DFT results

Q: What does DFT (r2SCAN) give for Sc3Hf2Al3 (Immm)?
A: The states at the Fermi level is 0.55 per eV per atom.

Q: What does PET-OMAD-S (machine-learned potential) give for ordered Cs0.25Rb0.75Br2 (Cm)?
A: The volume is 40.8 Å³/atom.